First-principles data

With PBEsol, we obtain for La2CoSiO6 (No. 123) a volume of the unit cell (10 atoms) of 107.2 Å³. Calculations on cubic strontium tin oxide with CHGNet 0.3.0 (machine-learned potential) yield a volume of the unit cell (5 atoms) of 69.65 Å³ and a volume per atom of 13.93 Å³. Calculations on Mn3Se2S (Cc) with r2SCAN+rVV10 yield a volume of the unit cell (24 atoms) of 558.7 Å³ and a volume per atom of 23.28 Å³. With r2SCAN+rVV10, we obtain for Mo3N2 (No. 166) a volume of the unit cell (hexagonal axes) of 167.1 Å³ and a number of formula units Z of 3. With r2SCAN, we obtain for BaRaSr4S6 (No. 12) a volume of the unit cell of 716.1 Å³ and a number of formula units Z of 2. Calculations on Mg6Sb3As (No. 166) with PBEsol yield a volume of the unit cell (hexagonal axes) of 820.0 Å³ and a number of formula units Z of 3. Calculations on BaNd2PdO5 (No. 127) with r2SCAN yield a volume of the unit cell (Z = 2) of 270.5 Å³ and a volume per atom of 15.03 Å³. With r2SCAN, we obtain for Cs2Cu3O4 (No. 166) a volume of the unit cell (hexagonal axes, Z = 3) of 494.1 Å³. Calculations on Ga4B2As5Sb (No. 156) with LDA yield a volume of the unit cell of 240.9 Å³, a number of atoms in the cell of 12 and a volume per atom of 20.07 Å³. With PBEsol, we obtain for Sc3CoGa3Ge2 (No. 189) a volume of the unit cell (9 atoms) of 146.8 Å³. With HSE06, we obtain for K10Zn4Ge4Se3S14 (No. 119) a volume of the unit cell (140 atoms) of 3909 Å³. With r2SCAN, we obtain for TiWAl6 (C2/m) a volume of the unit cell (Z = 2) of 241.7 Å³. Calculations on cubic silver metaniobate with r2SCAN yield a volume of the unit cell (5 atoms) of 62.15 Å³. Calculations on ThAl4C4 (I4/m) with r2SCAN+rVV10 yield a volume of the unit cell of 224.3 Å³, a number of formula units Z of 2 and a volume per atom of 12.46 Å³. Calculations on AuSn2 (No. 225) with HSE06 yield a volume of the unit cell of 304.8 Å³ and a number of formula units Z of 4. Calculations on Ba2YInTe5 (No. 36) with PET-OMAD-S (machine-learned potential) yield a volume of the unit cell of 1262 Å³, a number of formula units Z of 4 and a volume per atom of 35.07 Å³. With HSE06, we obtain for Fe3Ga (No. 71) a volume of the unit cell of 104.1 Å³ and a number of atoms in the cell of 8. With MACE-MPA-0 (machine-learned potential), we obtain for ScIrFeB2 (No. 119) a volume of the unit cell of 113.6 Å³ and a number of formula units Z of 2. Calculations on Au7Ag (Fm-3m) with HSE06 yield a volume of the unit cell of 561.7 Å³ and a number of formula units Z of 4. Calculations on TiCoGe2Si2 (No. 160) with PW91 yield a volume of the unit cell (hexagonal axes) of 286.9 Å³ and a number of atoms in the cell of 18. With r2SCAN, we obtain for NbV2C2 (No. 166) a volume of the unit cell (hexagonal axes) of 167.0 Å³ and a number of formula units Z of 3. With r2SCAN+rVV10, we obtain for CoRuP (No. 189) a volume of the unit cell of 103.9 Å³ and a number of atoms in the cell of 9. Calculations on Ba2PtAu (No. 160) with r2SCAN yield a volume of the unit cell (hexagonal axes, Z = 3) of 485.3 Å³. Calculations on Yb4Os7Ge6 (No. 229) with r2SCAN yield a volume of the unit cell of 566.1 Å³ and a number of atoms in the cell of 34.